Simulation summary

Within r2SCAN+rVV10, Sn4AsSe7 (Cm, no. 8) is found to have a tin 5s occupation number per atom of 1.6, an occupied Sn 5s band center relative to the Fermi level of -6.62 eV, a tin 5p occupation number per atom of 1.9, an arsenic 4s occupation number per atom of 1.9, an occupied As 4s band center relative to the Fermi level of -10.80 eV and an arsenic 4p occupation number per atom of 2.8.
Within r²SCAN, Y2Rh5As2 (P4/mmm, no. 123) is found to have an ε′(633 nm) of -10 and an imaginary part of the relative permittivity at 633 nm of 21.
Within r2SCAN+rVV10 with HSE06 band edges, a S vacancy in Rb3Pr3P4S16 (P-1, no. 2) (most favourable growth environment for this defect, position 2i, (x, y, z) = (0.27, 0.08, 0.7)) (remark: further charges may be stable) is found to have a ΔHf (EF = E_VBM + Eg/2) of 0.90 eV.
Ta3In (P4/mmm, no. 123) ((100) in-plane biaxial strain of +2.4%, no out-of-plane cell relaxation) was studied in PET-MAD-S 1.6 (machine-learned potential) (remark: without LO-TO splitting), where its top zone-centre optical mode equals 158 cm⁻¹.
Within r²SCAN, Rb4RhO5 (I4, no. 79) is found to have an energy above hull (E_hull) of 4 meV/atom, an E_coh of 3.47 eV atom⁻¹ and a ρ of 4.41 g/cm^3.
HfPtSi (Pnma, no. 62) was studied in r2SCAN with spin–orbit coupling (remark: The undoped crystal's own electrons and holes change the coefficient by 10 μV/K or more up to 10²⁰ per cm³ at 300 K, up to 10²¹ at 600 K and up to 10²¹ at 900 K, and the second set's often at heavier doping and lower temperature too. Those values, of which some even have their sign reversed, hang on the overlap, and on giving electrons and holes the same relaxation time. HSE06 gives these bands no gap), where its intrinsic Seebeck coefficient at 300 K equals -5 μV/K, its intrinsic Seebeck coefficient at 600 K equals -8 μV/K and its intrinsic Seebeck coefficient at 900 K equals -19 μV/K.
NbPdAg (I4mm, no. 107) was studied in rMS-RPBEl, where its mean Fermi velocity ⟨vF⟩ equals 1.875 10⁵ m/s.
Within HSE06, Bi on Ge's site next to P on Ge's site in diamond-cubic Ge (Fd-3m) (remark: shallow levels aren't counted) is found to have a highest stable q of 2 e and a lowest stable charge state of 0 e.
Within r²SCAN, NaSnBrF2 (P2_1/m, no. 11) is found to have a principal EFG component Vzz at the Br site of -6.08 ×10²¹ V/m², an EFG asymmetry parameter η at the Br site of 0.56, an absolute value of eQV_zz/h at the bromine nucleus of 45.4 MHz and a max. NQR freq. (Br) of 23.8 MHz.
Within HSE06, RbFeNpN3 (P-1, no. 2) is found to have a calculated direct band gap of 1.68 eV.
Within r²SCAN, orthorhombic barium silicide (600 K) is found to have a 100 × F_cubic/F_harmonic at classical thermal displacements of 28, a percent of heat-carrying phonon scattering due to four-phonon processes of 8 and a percentage contribution of tunneling to thermal conductivity of 18.
Within r²SCAN, V3W5 (P4/mmm, no. 123) is found to have an electronic density of states N(EF) with SO coupling of 0.48 per eV per atom and a spin-orbit-corrected cohesive energy E_coh of 6.57 eV atom⁻¹.
Ta4NbV2 (Cmmm, no. 65) was studied in PET-OMAD-S (machine-learned potential), where its vt (polycrystal) equals 2.006 km/s and its θD from the mean sound velocity equals 264.3 K.
silicon monoselenide (SiSe) (C2, no. 5) was studied in r2SCAN+rVV10, where its B0 equals 25 GPa.
TeAsBr (P63mc) was studied in r²SCAN (remark: doubtful: it includes the strain energy of another functional's geometry), where its enthalpy of formation equals -0.31 eV atom⁻¹.
Na2MnNpTe4 (P2/m) was studied in r2SCAN+rVV10, where its electronic density of states N(EF) with SO coupling equals 0.34 per eV per atom.